Formula	Theory	Remark	Result
MgS(100)/NaF(100) stack	r2SCAN+rVV10	-	work of separation 0.362 J/m²; shortest distance across 1.99 Å; interface dipole 1.63 eV
TiW(100) [bcc (100)]/NiSi(001) stack	r2SCAN+rVV10	-	work of separation 4.55 J/m²; shortest distance across 2.40 Å; contact potential -0.793 eV
SrCl2(111)/TiS2(0001) stack	r2SCAN+rVV10	-	work of separation 0.203 J/m²; shortest distance across 3.18 Å; interface dipole 0.131 eV
MgSiAs2(110)/AgGaS2(110) stack, fit 2	r2SCAN+rVV10	-	work of separation 0.82 J/m²; shortest distance across 2.22 Å; interface dipole -0.27 eV
Al(110)/BaZnOS(011) stack, fit 2	r2SCAN+rVV10	this method failed a lab check: work of separation	work of separation 0.878 J/m²
AlInAs2(100) [zincblende (110)]/CuAlTe2(110) stack	r2SCAN+rVV10	-	work of separation 1.38 J/m²; shortest distance across 2.35 Å; interface dipole 0.05 eV
ZrS2(0001)/Ga3PO7(11-20) stack	r2SCAN+rVV10	-	work of separation 0.88 J/m²; shortest distance across 1.91 Å; interface dipole -0.54 eV
Mo2C(101)/LuVO4(100) stack	r2SCAN+rVV10	this method failed a lab check: work of separation	work of separation 1.66 J/m²
SrTe(100)/BaHfN2(001) stack	r2SCAN+rVV10	-	work of separation 0.355 J/m²; shortest distance across 3.57 Å; interface dipole 0.456 eV
LaCu2(0001)/LaRh(001) stack, fit 4	r2SCAN+rVV10	-	work of separation 2.62 J/m²; shortest distance across 2.42 Å; contact potential 1.24 eV
Ir(100)/ZrSi2(010) stack, fit 3	r2SCAN+rVV10	-	work of separation 5.82 J/m²; shortest distance across 2.34 Å; contact potential 0.278 eV
TiTe2(0001)/hexagonal CdS(11-20) stack	r2SCAN+rVV10	this method failed a lab check: work of separation	work of separation 0.273 J/m²
K(110)/Sc2Se3(001) stack	r2SCAN+rVV10	this method failed a lab check: work of separation	work of separation 0.79 J/m²
PtSi(011)/RbSmSe2(0001) stack, fit 2	r2SCAN+rVV10	this method failed a lab check: work of separation	work of separation 0.396 J/m²
P63/mmc BN(0001) on R3c BaB2O4(11-20)	r2SCAN+rVV10	-	work of separation 0.46 J/m²; shortest distance across 1.55 Å; interface dipole 0.88 eV
R-3 ZnTiO3(0001) on P63/mmc BN(0001)	r2SCAN+rVV10	-	work of separation 0.560 J/m²; shortest distance across 2.45 Å; interface dipole 1.21 eV
TbAs(100)/RbDyS2(0001) stack	r2SCAN+rVV10	this method failed a lab check: work of separation	work of separation 0.243 J/m²
P-62m Pd2Si(11-21) on Pm-3m YMg(111)	r2SCAN+rVV10	-	work of separation 2.93 J/m²; shortest distance across 2.76 Å; contact potential 2.30 eV
Cu(100)/Sr4As2O(001) stack	r2SCAN+rVV10	this method failed a lab check: work of separation	work of separation 1.26 J/m²
cubic CuI(110)/t-ZrO2(100) stack	r2SCAN+rVV10	-	work of separation 0.364 J/m²; shortest distance across 1.88 Å; interface dipole 0.810 eV
PtSi(101)/SiGe(110) stack	r2SCAN+rVV10	this method failed a lab check: work of separation	work of separation 2.42 J/m²
I41/amd Sn(100) on Pnma BiCuS2(001)	r2SCAN+rVV10	this method failed a lab check: work of separation	work of separation 0.524 J/m²
Pd(100)/TiAl3(001) stack	r2SCAN+rVV10	-	work of separation 5.79 J/m²; shortest distance across 2.53 Å; contact potential 0.988 eV
hexagonal MoTe2(0001)/Cu2ZnSiS4(010) stack	r2SCAN+rVV10	-	work of separation 0.37 J/m²; shortest distance across 2.78 Å; interface dipole -0.54 eV